Computed values

[vdW-DF-C09] Co3Ni in P-6m2: total magnetic moment per atom = 1.4 μB/atom
[DFT (r2SCAN)] ThCr2Si2-type RbCo2Se2: B/G ratio = 1.55, longitudinal speed of sound = 3.73 km/s, shear sound velocity = 2.20 km/s, average sound velocity = 2.43 km/s, TD = 259 K, κL,min = 0.58 W/(m K)
[r2SCAN+rVV10] Ba2TiS4 in P21/c: elastic stiffness constant C44 = 21.5 GPa, elastic stiffness constant C55 = 12.5 GPa, elastic stiffness constant C66 = 22.3 GPa, elastic stiffness constant C15 = -9.1 GPa, elastic stiffness constant C25 = 1.7 GPa, elastic stiffness constant C35 = 0.9 GPa
[HSE06 + SOC] Cu2InAlTe4 in I-4, mobile electrons: maximum power factor per unit relaxation time (PF/τ) at 300 K = 6.9 ×10¹⁰ W/(m K² s), maximum power factor per unit relaxation time (PF/τ) at 600 K = 21 ×10¹⁰ W/(m K² s), maximum power factor per unit relaxation time (PF/τ) at 900 K = 37 ×10¹⁰ W/(m K² s)
[DFT (r2SCAN)] Cr6BC3 in Amm2: shortest Cr–C distance = 1.93 Å, shortest Cr–B distance = 2.05 Å
[DFT (r2SCAN)] Ca2PdPt3 in R-3m: DOS(EF) (with SOC) = 0.66 per eV per atom
[DFT (r2SCAN)] SrPtIn4 in Pmma: plasma frequency = 3.82 eV, r.m.s. Fermi speed = 6.28 ×10⁵ m/s, ρλ = 23.2 ×10⁻¹⁶ Ω m², ωp,min = 3.61 eV, maximum plasma frequency = 4.02 eV, product of resistivity and electron mean free path along the most favourable axis = 22.3 ×10⁻¹⁶ Ω m²
[r2SCAN+U] SrMnB2O5 in Pbca: average Bader volume per Sr atom = 16.2 Å3, average Bader volume per Mn atom = 10.1 Å3, average Bader volume per B atom = 1.6 Å3, average Bader volume per O atom = 14.7 Å3